At the r2SCAN+U level, BaFe₂(P₂O₇)₂ in C2/c (temperature: 600 K) shows an ω at 50% κph accumulation of 77 1/cm and an ω at 90% κph accumulation of 338 1/cm.
At the r2SCAN+rVV10 level, GaSiAsSe in P3m1 (at 300 K) shows an ω at 50% κph accumulation of 59 1/cm and an ω at 90% κph accumulation of 123 1/cm.
According to r2SCAN+U, epsilon-FeO(OH) (temperature: 300 K) has an ω at 50% κph accumulation of 103 1/cm and an ω at 90% κph accumulation of 249 1/cm.
At the r2SCAN+U level, CuFeO(PO₄) in Pnma (temperature: 600 K) shows an ω at 50% κph accumulation of 68 1/cm and an ω at 90% κph accumulation of 217 1/cm.
According to r²SCAN, Ca₂LaNbO₆ in R3 (temperature: 300 K) has an ω at 50% κph accumulation of 47 1/cm and an ω at 90% κph accumulation of 154 1/cm.
According to r²SCAN, BaPt₂P₃ in P2₁/c (temperature: 600 K) has an ω at 50% κph accumulation of 42 1/cm and an ω at 90% κph accumulation of 148 1/cm.
According to r²SCAN, KZn₂(BO₃)Cl₂ in R32 (temperature: 300 K) has an ω at 50% κph accumulation of 51 1/cm.
At the r²SCAN level, antifluorite Ca₂Si (temperature: 300 K) shows an ω at 50% κph accumulation of 87 1/cm and an ω at 90% κph accumulation of 168 1/cm.
According to r2SCAN+U, Fe5O8 in C2/m (at 600 K) has an ω at 50% κph accumulation of 75 1/cm and an ω at 90% κph accumulation of 258 1/cm.
According to r²SCAN, Ag₂P₂O₇ in C2/c (temperature: 300 K) has an ω at 50% κph accumulation of 43 1/cm and an ω at 90% κph accumulation of 171 1/cm.
According to r²SCAN, Sr₂Mg(BO₃)₂ in C2/m (temperature: 600 K) has an ω at 50% κph accumulation of 76 1/cm and an ω at 90% κph accumulation of 302 1/cm.
According to r²SCAN, PbGaO(BO₃) in Pnma (temperature: 600 K) has an ω at 50% κph accumulation of 45 1/cm and an ω at 90% κph accumulation of 263 1/cm.
According to r²SCAN, LiTiO(PO4) in Pnma (at 300 K) has an ω at 50% κph accumulation of 87 1/cm and an ω at 90% κph accumulation of 413 1/cm.
According to r2SCAN+rVV10, PdSiSeS₂ in C2/m (temperature: 600 K) has an ω at 50% κph accumulation of 65 1/cm and an ω at 90% κph accumulation of 180 1/cm.
At the r²SCAN level, YB12 in Fm-3m (at 600 K) shows an ω at 50% κph accumulation of 232 1/cm and an ω at 90% κph accumulation of 574 1/cm.
At the r2SCAN+rVV10 level, Ca₅As₄ in Cmce (temperature: 600 K) shows an ω at 50% κph accumulation of 47 1/cm and an ω at 90% κph accumulation of 140 1/cm.
According to r2SCAN+rVV10, CdSb₂ in I4₁22 (temperature: 300 K) has an ω at 50% κph accumulation of 24 1/cm and an ω at 90% κph accumulation of 67 1/cm.
According to r²SCAN, KFe2S3 in Cmcm (at 300 K) has an ω at 50% κph accumulation of 75 1/cm and an ω at 90% κph accumulation of 197 1/cm.
At the r²SCAN level, Cr₃Se₃S in Cm (temperature: 300 K) shows an ω at 50% κph accumulation of 65 1/cm and an ω at 90% κph accumulation of 130 1/cm.
At the r2SCAN+rVV10 level, YMnTe₃ in P2₁/m (temperature: 300 K) shows an ω at 50% κph accumulation of 35 1/cm and an ω at 90% κph accumulation of 89 1/cm.
According to r2SCAN+U, Ruddlesden-Popper Ca₂MnO₄ in I4₁/acd (temperature: 300 K) has an ω at 50% κph accumulation of 103 1/cm and an ω at 90% κph accumulation of 453 1/cm.
According to r²SCAN, Sr₂CaWO₆ in P2₁/c (temperature: 300 K) has an ω at 50% κph accumulation of 56 1/cm and an ω at 90% κph accumulation of 150 1/cm.
At the r²SCAN level, Cd₂OSe in Cmc2₁ (temperature: 300 K) shows an ω at 50% κph accumulation of 38 1/cm and an ω at 90% κph accumulation of 137 1/cm.
At the r²SCAN level, Mn₂GaCr₃S₈ in R3̄m (temperature: 300 K) shows an ω at 50% κph accumulation of 53 1/cm and an ω at 90% κph accumulation of 146 1/cm.